DFT results

Q: What does r²SCAN+rVV10 give for Fr2TeI4Br2 [I4/mmm, tetragonal]?
A: The total magnetic moment is 0.00 μB per formula unit.

Task: estimate the r²SCANh result for Ti2BiNaO2F8 [C2, monoclinic].
Answer: total magnetic moment 0.00 μB per formula unit